According to r2SCAN, TlCrS₂ [No. 160] has a density of 6.42 g/cm3, an energy above the convex hull of competing phases of 10 meV/atom and an energy of cohesion of 3.71 eV per atom. According to r2SCAN, RbPt₄Ge₃ [No. 123] has a density of 10.68 g/cm3, an energy above the convex hull of competing phases of 29 meV/atom, an energy of cohesion of 4.84 eV per atom and a D(E_F) of 0.36 per eV per atom.